Simulation summary

rock-salt PbSe, (110) face, 17.4-Å-thick slab; HSE06@PBE; calculated smallest direct gap: 0.965 eV; vs experiment: bulk PbSe (rocksalt, Fm-3m): smallest direct gap = 0.29 eV (300 K)
NiGaO(PO4) (C2/c); r²SCAN; net moment: 0.00 μB/atom
rutile-type SiO2; GGA-PBEsol; mean electron mass: 0.44 m_e; vs experiment: SiO2 (amorphous): electron mass = 0.5 m_e (film, tunnelling effective mass, thermally grown thin oxide, Fowler-Nordheim tunnelling)
2H-SnS2 (P-3m1), ε_[1-100] = -1.5%, uniaxial; PBE+D3(BJ) (remark: doubtful); lattice constant c: 5.825 Å; mean transverse strain: 0.576 %; vs experiment: unstrained SnS2 (CdI2 type, P-3m1): a = 3.65, c = 5.89 Å